r2SCAN+rVV10 run on amorphous Al0.78Si0.22O1.61 (remark: a learned potential made the glass) finished: high-frequency dielectric constant = 2.71, static dielectric constant = 8.48
r2SCAN+rVV10 run on amorphous Si0.55Zr0.25Ti0.2Ox (remark: a learned potential made the glass) finished: high-frequency dielectric constant = 3.17, static dielectric constant = 10.0
r2SCAN+rVV10 run on amorphous Zr79La21 oxynitride with 11% N (remark: a learned potential made the glass) finished: high-frequency dielectric constant = 4.92, static dielectric constant = 25.8
r2SCAN+rVV10 run on amorphous La0.78Ta0.14Zr0.08O1.68 (remark: a learned potential made the glass) finished: high-frequency dielectric constant = 4.26, static dielectric constant = 24.7
r2SCAN+rVV10 run on amorphous B50Si50 oxynitride with 5% N (remark: a learned potential made the glass) finished: high-frequency dielectric constant = 2.15, static dielectric constant = 3.63
r2SCAN+rVV10 run on amorphous Ta0.58Bi0.25Zn0.09Ti0.08O2.08 (remark: a learned potential made the glass) finished: high-frequency dielectric constant = 4.60, static dielectric constant = 21.5
r2SCAN+rVV10 run on amorphous Al38Nb11Te51 oxide (remark: a learned potential made the glass) finished: high-frequency dielectric constant = 3.84, static dielectric constant = 14.9
r2SCAN+rVV10 run on amorphous Si0.64B0.3Ge0.06O1.85 (remark: a learned potential made the glass; the cells have voids) finished: high-frequency dielectric constant = 2.12, static dielectric constant = 3.68
r2SCAN+rVV10 run on HfO2-SiO2-Al2O3 glass (molar ratio 59.9:27.1:13) (remark: a learned potential made the glass) finished: high-frequency dielectric constant = 3.47, static dielectric constant = 12.1
r2SCAN+rVV10 run on amorphous Hf0.31Si0.25Al0.22Y0.22O1.78 (remark: a learned potential made the glass) finished: high-frequency dielectric constant = 3.43, static dielectric constant = 12.9
r2SCAN+rVV10 run on amorphous Si0.89Y0.11O1.94 (remark: a learned potential made the glass; the cells have voids) finished: high-frequency dielectric constant = 2.32, static dielectric constant = 4.94
r2SCAN+rVV10 run on amorphous Si0.61Al0.39O1.8 (remark: a learned potential made the glass) finished: high-frequency dielectric constant = 2.26, static dielectric constant = 4.85